Calculated properties

- Zn3MgCa3 (C2/m): DFT-r2SCAN energy of formation -0.22 eV/atom
- Li3BO3 (P21/c), Si on B's site: r²SCAN with HSE06 band edges zero phonon line (hole capture at charge -1) 4.57 eV, relaxation energy (hole capture at charge -1) 1.95 eV, mean phonon energy (hole capture at charge -1) 86 meV, lower bound on the Huang Rhys factor (hole capture at charge -1) 22.6, classical barrier to nonradiative capture (hole capture at charge -1) 0.88 eV, emission peak if radiative (hole capture at charge -1) 2.62 eV
- 6H-perovskite Ir2TiBa3O9: DFT-HSE06 sizes of the largest moments within atomic spheres (Ir) 0.51 μB
- MgNb3Se6 (P6322): DFT-r2SCAN unscreened plasma energy of free electrons 2.28 eV, least unscreened plasma energy over polarisations 1.55 eV, lowest plasmon 0.72 eV, width of clear window above plasmon 0.88 eV, sunlight absorbed by an opaque piece 67 %, daylight through a 10 nm film 37 %
- RhLi3O3 (R-3): DFT-HSE06 calculated band gap 3.56 eV
- Mn2Ni5Co (P3m1): DFT-r2SCAN density of states within about 0.2 eV of the Fermi level 0.842 states/eV per atom, spin polarisation near the Fermi level -64.71 %, largest spin moment on one atom 3.619 μB
- In6NP2As3 (P3m1), biaxially strained by -2% in the (0001) plane: DFT-PBEsol lowest optical phonon at the zone centre (negative if imaginary) 26.75 cm⁻¹
- CdCu2GeSe2S2 (C2): r²SCAN with spin–orbit coupling (remark: The undoped crystal's own electrons and holes change the coefficient by 10 μV/K or more up to 10¹⁸ per cm³ at 600 K and up to 10¹⁹ at 900 K, and the second set's often at heavier doping and lower temperature too. Those values, of which some even have their sign reversed, hang on the gap, and on giving electrons and holes the same relaxation time. r2SCAN usually makes a gap too narrow. HSE06 gives these bands a gap of 1.18 eV) undoped conductivity over relaxation time (third, 300 K) 0.00031 ×10¹⁸ per Ω m s, undoped conductivity over relaxation time (third, 600 K) 0.065 ×10¹⁸ per Ω m s, undoped conductivity over relaxation time (third, 900 K) 0.48 ×10¹⁸ per Ω m s
- Ca2Ag4Al5 (Immm): DFT-r2SCAN colour CIELAB (L*) 79, colour CIELAB (a*) 3, colour CIELAB (b*) -1, colour CIELAB (C*) 3
- ordered Cd0.25Mg0.75S0.5Te0.5 (Pm), biaxially strained by -1.5% in the (001) plane: DFT-HSE06 calculated band gap 1.80 eV
- NbTi2Zr3O (Fd-3m): DFT-r2SCAN largest atomic moment 0.05 μB, magnetisation 0.03 T, size of the spin polarisation at Fermi level 14 %
- K2Ag2TeSe4 (C2/m): r²SCAN+rVV10 permittivity at 633 nm (ε1) 17, permittivity at 633 nm (ε2) 10
- delafossite RhCuO2(01-15) surface, terminated by a half layer of RhO2 over Cu: DFT-r2SCAN filled surface states above valence top 0.59 eV, empty surface states below conduction bottom 0.29 eV, tensile surface stress averaged over directions 0.8 N/m
- Sc9In2Al (P4/mmm): DFT-r2SCAN electrons per atom (filled shells, Al 3p) 2.8, band centre from the Fermi level (filled shells, Al 3p) -1.83 eV
- CoRuVSi3 (R3m), biaxially strained by -1% in the (0001) plane: DFT-r2SCAN lattice constant a 3.788 Å, lattice constant c 19.99 Å, density 5.920 g/cm³, mean distance to the nearest neighbour 2.315 Å, shortest distance from Si to its first shell of neighbours 2.248 Å, longest distance from Si to its first shell of neighbours 2.737 Å
- YLaSe3 (Pmmn): r²SCAN+rVV10 shifted to the HSE06 gap refractive index at long wavelengths 2.77, electronic permittivity 7.69, refractive index at 589 nm 3.07, birefringence at long wavelengths 0.058, birefringence at 589 nm 0.033, onset of direct absorption at 1 per μm 1.49 eV